Calculated properties

We ran r2SCAN+rVV10 on RuBi4Br2 in C2/m and found that its effective electron mass at 16° to the ab-plane normal is 0.31 mₑ, its electron mass parallel to the b-axis is 0.58 mₑ and its electron m* at 16° relative to the a axis is 2.2 mₑ.